Simulation summary

When orthorhombic AcF3 (Pmmn) is calculated with r²SCAN, the volume of the unit cell is 109.8 Å³, the number of atoms in the cell is 8 and the volume per atom is 13.73 Å³.

When orthorhombic CrCu3Te2Se2 (Cmm2) is calculated with MS-B86bl, the volume of the unit cell (Z = 2) is 384.6 Å³.

We ran r²SCAN+rVV10 on Ni5Sn (Cmmm) and found that its volume of the unit cell (Z = 2) is 141.2 Å³.

We ran r²SCAN on tetragonal MgPt2Al (P4/mmm) and found that its volume of the unit cell (Z = 1) is 59.88 Å³.